With PET-OMAD-S (machine-learned potential), we obtain for orthorhombic Ir$_{2}$Rh (#71) a cell volume V of 83.09 Å³, a number of atoms in the cell of 6 and a volume per atom of 13.85 Å³.
With r2SCAN+rVV10, we obtain for hexagonal NaCaBS$_{3}$ (#174) a cell volume (Z = 1) of 124.1 Å³.
Calculations on trigonal Co$_{3}$Ta$_{2}$Si$_{4}$ (#164) with MACE-MPA-0 (machine-learned potential) yield a unit cell volume of 129.8 Å³ and a number of formula units Z of 1.
Calculations on orthorhombic NaCa$_{5}$Nb$_{6}$O$_{19}$ (#36) with r²SCAN yield a conventional cell volume (124 atoms) of 1557 Å³.
With PET-MAD-S 1.6 (machine-learned potential), we obtain for monoclinic Ta$_{5}$HfC$_{3}$Si$_{3}$ (#8) a unit cell volume (24 atoms) of 338.0 Å³ and a volume per atom of 14.08 Å³.
With CHGNet 0.3.0 (machine-learned potential), we obtain for tetragonal MgPb$_{3}$S$_{2}$SeTe (#107) a volume of the unit cell of 924.3 Å³ and a number of atoms in the cell of 32.
Calculations on tetragonal ThHg$_{2}$Sn (#139) with r²SCAN yield a volume of the unit cell (Z = 2) of 206.7 Å³.
Calculations on orthorhombic ZrTaTi$_{2}$Si$_{4}$ (#65) with GGA-PBEsol yield a unit cell volume (16 atoms) of 246.3 Å³.
Calculations on monoclinic In$_{3}$Al$_{2}$P$_{3}$As$_{2}$ (#8) with r²SCAN yield a conventional cell volume (20 atoms) of 488.9 Å³.
With r²SCAN, we obtain for monoclinic Ga$_{2}$(NH$_{2}$)F$_{5}$ (#5) a cell volume (Z = 2) of 196.4 Å³.
With HSE, we obtain for tetragonal NbCoNiSi$_{2}$ (#119) (remark: doubtful) a unit-cell volume (Z = 2) of 128.8 Å³.
Calculations on cubic ZrRu$_{2}$Ge (#225) with r²SCAN yield a volume of the unit cell of 243.5 Å³, a number of formula units Z of 4 and a volume per atom of 15.22 Å³.
With r2SCAN+rVV10, we obtain for CaZr2Co2 (I4/mmm) a conventional cell volume of 195.8 Å³, a number of formula units Z of 2 and a volume per atom of 19.58 Å³.
With LDA, we obtain for rhombohedral ScZn$_{3}$InO$_{6}$ (#160) a volume of the conventional unit cell (hexagonal axes) of 398.4 Å³ and a number of formula units Z of 3.
With LDA, we obtain for tetragonal Cd$_{2}$SO (#123) a conventional cell volume of 63.12 Å³ and a number of atoms in the cell of 4.
With PET-MAD-S 1.6 (machine-learned potential), we obtain for monoclinic FrRbK$_{2}$Cl$_{4}$ (#10) a volume of the unit cell (8 atoms) of 289.4 Å³.
Calculations on Sb2Te3 (Pnma) with HSE06+D3 yield a unit-cell volume (Z = 4) of 610.8 Å³ and a volume per atom of 30.54 Å³.
With r2SCANh, we obtain for orthorhombic Sr$_{7}$Cu$_{16}$SnO$_{24}$ (#25) a volume of the conventional unit cell (48 atoms) of 637.0 Å³ and a volume per atom of 13.27 Å³.
With MACE-MPA-0 (machine-learned potential), we obtain for tetragonal Ta$_{4}$CoSi (#97) a unit-cell volume of 189.8 Å³ and a number of atoms in the cell of 12.
Calculations on tetragonal Bi$_{2}$OS$_{2}$ (#129) with MACE-MPA-0+D3(BJ) (machine-learned potential) yield a cell volume V (10 atoms) of 215.3 Å³.
Calculations on MoB2 (C2/m) with r²SCAN yield a cell volume V of 227.8 Å³, a number of atoms in the cell of 24 and a volume per atom of 9.490 Å³.
Calculations on tetragonal Fe2B (I4/mcm) with vdW-DF2 yield a volume of the unit cell of 114.2 Å³, a number of atoms in the cell of 12 and a volume per atom of 9.520 Å³.
With PET-MAD-S 1.6+D3(BJ) (machine-learned potential), we obtain for 1T-HfSe$_{2}$ a conventional cell volume of 75.27 Å³, a number of formula units Z of 1 and a volume per atom of 25.09 Å³.
Calculations on orthorhombic Bi$_{2}$O$_{2}$(TeO$_{3}$) (#39) with r2SCAN+D4 yield a cell volume V (64 atoms) of 1052 Å³.